cubic GeTe (Fm-3m); MS2; unit cell volume: 203.0 Å³; number of formula units Z: 4; volume per atom: 25.37 Å³
PbSnO3 (R-3); GGA-PBEsol; unit cell volume (hexagonal axes, Z = 6): 493.9 Å³
Be3ZnSe4 (P-43m); PET-OMAD-S (machine-learned potential); unit cell volume (8 atoms): 145.6 Å³
Ti2S (P6_3/mmc); HSE; unit cell volume (6 atoms): 94.25 Å³; volume per atom: 15.71 Å³
Zr2NbSiO8 (Cmmm); GGA-PBE; unit cell volume: 275.8 Å³; number of formula units Z: 2; volume per atom: 11.49 Å³
post-perovskite calcium metastannate; rigid-ion Morse (force field); unit cell volume (Z = 4): 243.2 Å³
Sc2GaO4 (Pc); r²SCAN; unit cell volume (56 atoms): 709.5 Å³
Ba2CaZn3O3S3 (R3); r2SCAN+D3(BJ)-ATM; unit cell volume (hexagonal axes): 705.4 Å³; number of atoms in the cell: 36
MoGaAl (I41md); HSE; unit cell volume: 357.8 Å³; number of formula units Z: 8
Ti5MoC3N3 (P3m1); SG4; unit cell volume (Z = 1): 115.7 Å³
BaSr2InO (P4/mmm); MACE-MPA-0 (machine-learned potential); unit cell volume: 152.1 Å³; number of formula units Z: 1; volume per atom: 30.41 Å³
Rb2NdTbS4 (P2/m); r2SCAN+rVV10; unit cell volume (8 atoms): 224.9 Å³
Ga5N3PAs (R3m); r²SCAN; unit cell volume (hexagonal axes, 30 atoms): 452.2 Å³
SnGeSe2 (Cm); r²SCAN; unit cell volume: 205.7 Å³; number of formula units Z: 2
B5P2As2Sb (Imm2); GFN1-xTB (tight binding); unit cell volume (20 atoms): 263.7 Å³; volume per atom: 13.18 Å³
LaCoPdSi2 (I-4m2); GGA-PBEsol; unit cell volume: 167.9 Å³; number of atoms in the cell: 10
Ir2CdGa (Cmmm); r²SCAN; unit cell volume (Z = 2): 121.3 Å³
Fe2Co3Ge (P-3m1); BEEF-vdW; unit cell volume (Z = 1): 70.90 Å³
Cs2RhClBr5 (I4mm); GGA-PBEsol; unit cell volume: 568.8 Å³; number of atoms in the cell: 18
calcium metagermanate garnet; r²SCAN; unit cell volume (160 atoms): 1938 Å³; volume per atom: 12.11 Å³
Y6FeNi (P2_1/m); r²SCAN; unit cell volume: 430.7 Å³; number of formula units Z: 2
Ga6PNAs3Sb (Cm); MACE-MPA-0 (machine-learned potential); unit cell volume: 523.3 Å³; number of atoms in the cell: 24
In2Ga2PAs3 (F-43m); GGA-PBEsol; unit cell volume: 1584 Å³; number of atoms in the cell: 64; volume per atom: 24.75 Å³
BaSn2O5 (Pbam); r²SCAN; unit cell volume (Z = 4): 479.0 Å³